We ran r2SCAN meta-GGA on GaLaN$_{2}$ in I$\bar{4}$2d, #122 and found that its unit cell volume (16 atoms) is 232.2 Å³ and its volume per atom is 14.51 Å³.
When Li$_{2}$TeO$_{3}$ (lithium tellurite) in P321, #150 is calculated with MACE-MPA-0 (machine-learned potential), the cell volume V is 155.8 Å³ and the number of formula units Z is 2.
We ran r2SCAN+rVV10 on PbS$_{4}$SnTa$_{2}$ in P3m1, #156 and found that its cell volume is 170.1 Å³, its number of atoms in the cell is 8 and its volume per atom is 21.26 Å³.
When Na4Br3Cl in Pm-3m is calculated with DFT (PBE), the unit cell volume (8 atoms) is 211.2 Å³.
When anatase-type tin(IV) oxide is calculated with SevenNet-l3i5 (machine-learned potential), the cell volume is 170.5 Å³ and the number of formula units Z is 4.
When HgIn$_{4}$S$_{3}$ in P2/c, #13 is calculated with DFT (PBEsol), the volume of the conventional unit cell (Z = 2) is 367.2 Å³.
We ran MACE-MPA-0 (machine-learned potential) on PbGeO$_{3}$ (lead metagermanate) in Pm$\bar{3}$m, #221 and found that its cell volume is 59.89 Å³ and its number of formula units Z is 1.
When Ba$_{2}$HSb in P4/nmm, #129 is calculated with WC, the volume of the unit cell (8 atoms) is 247.6 Å³.